PtK2C2 [No. 164]
functional: PBEsol
unit cell volume (5 atoms): 116.9 Å³

Ga2ZnLi [No. 10]
functional: PBEsol
unit cell volume (12 atoms): 183.9 Å³